anti-Ruddlesden–Popper Ca₄Bi₂O (001) on cubic Ar (100) / r2SCAN+rVV10 with HSE06 band edges / band offset VBM(Ca₄Bi₂O) − VBM(Ar): 8.00 eV / band offset CBM(Ca₄Bi₂O) − CBM(Ar): -1.49 eV
wurtz-stannite Cu₂CdSiS₄ (110) on hexagonal ZnO (101̄0) / r2SCAN+rVV10 with HSE06 band edges / band offset VBM(Cu₂CdSiS₄) − VBM(ZnO): 1.04 eV / band offset CBM(Cu₂CdSiS₄) − CBM(ZnO): 0.88 eV
trigonal ZrS₂ (0001) on half-Heusler DyNiSb (100), coincidence cell 2 / r2SCAN+rVV10 with HSE06 band edges (remark: 4f levels left out) / band offset VBM(ZrS₂) − VBM(DyNiSb): -1.37 eV / band offset CBM(ZrS₂) − CBM(DyNiSb): -0.134 eV
orthorhombic GdAlO₃ (110) on orthorhombic Al₄CO₄ (110) / r2SCAN+rVV10 with HSE06 band edges (remark: 4f levels left out) / band offset VBM(GdAlO₃) − VBM(Al₄CO₄): -1.61 eV / band offset CBM(GdAlO₃) − CBM(Al₄CO₄): 0.0213 eV
TiO₂ (112) [I4₁/amd] on hexagonal ZnO (112̄0) / r2SCAN+rVV10 with HSE06 band edges / band offset VBM(TiO₂) − VBM(ZnO): -0.350 eV / band offset CBM(TiO₂) − CBM(ZnO): 0.721 eV; vs experiment: the interface of TiO2 with ZnO: valence band offset = 0.06 eV (ZnO's edge is the higher, nanostructure, ZnO nanosheets on rutile TiO2 nanowires, XPS), conduction band offset = 0.1 eV (ZnO's edge is the higher, nanostructure, ZnO nanosheets on rutile TiO2 nanowires, XPS and optical gaps)
hexagonal MoS₂ (0001) on rhombohedral KNdS₂ (0001) / r2SCAN+rVV10 with HSE06 band edges (remark: 4f levels left out) / band offset VBM(MoS₂) − VBM(KNdS₂): -0.86 eV / band offset CBM(MoS₂) − CBM(KNdS₂): -2.48 eV
cubic MgAl₂O₄ (100) on tetragonal ZrO₂ (001) / r2SCAN+rVV10 with HSE06 band edges / band offset VBM(MgAl₂O₄) − VBM(ZrO₂): -0.94 eV / band offset CBM(MgAl₂O₄) − CBM(ZrO₂): 0.64 eV
Fd-3m Gd2Sn2O7(110) on Fd-3m Si(110) / r2SCAN+rVV10 with HSE06 band edges (remark: 4f levels left out) / band offset VBM(Gd₂Sn₂O₇) − VBM(Si): -2.35 eV / band offset CBM(Gd₂Sn₂O₇) − CBM(Si): 1.09 eV
cubic Ge (110) on orthorhombic ScAlO₃ (100) / r2SCAN+rVV10 with HSE06 band edges / band offset VBM(Ge) − VBM(ScAlO₃): 4.27 eV / band offset CBM(Ge) − CBM(ScAlO₃): -1.59 eV
trigonal Te (101̄0) on tetragonal SnO₂ (101) / r2SCAN+rVV10 with HSE06 band edges / band offset VBM(Te) − VBM(SnO₂): 2.81 eV / band offset CBM(Te) − CBM(SnO₂): 0.372 eV
I4/mmm Ba3In2O6(001) on Fm-3m PbTe(100) / r2SCAN+rVV10 with HSE06 band edges / band offset VBM(Ba₃In₂O₆) − VBM(PbTe): -1.69 eV / band offset CBM(Ba₃In₂O₆) − CBM(PbTe): 0.0436 eV
tetragonal FeF₂ (101) on hexagonal BaNiO₃ (101̄0) / r2SCAN+rVV10 with HSE06 band edges / band offset VBM(FeF₂) − VBM(BaNiO₃): 0.708 eV / band offset CBM(FeF₂) − CBM(BaNiO₃): 1.22 eV